DFT results

Task: estimate the DFT-r2SCAN result for zinc-blende BeS in F-43m.
Answer: unit cell volume 115.7 Å³ and number of formula units Z 4

Q: What does DFT-r2SCAN give for Y4FeZn in C2/c?
A: The unit cell volume is 627.6 Å³ and the number of atoms in the cell is 24.

Q: What does r2SCAN+rVV10 give for K₃AgSe₄ in Immm?
A: The unit cell volume is 493.4 Å³ and the number of formula units Z is 2.

Task: estimate the DFT-r2SCAN result for HfZr₄C₄N in I4/mmm.
Answer: unit cell volume (Z = 2) 255.6 Å³ and volume per atom 12.78 Å³